First-principles data

sinoite (disilicon dinitride oxide), B at the Si position next to B at the Si position (B_Si–B_Si) / HSE06 (remark: the host may rearrange around B_Si–B_Si(0)) / binding energy of the complex for neutral pair from neutral constituents (energy released on pairing): 1.26 eV
KZn(BH4)3 (R3) / r2SCAN / electron polaron coupling constant α: 6.60 / dimensionless Fröhlich hole–phonon coupling constant: 9.96 / mean longitudinal optical phonon energy: 23 meV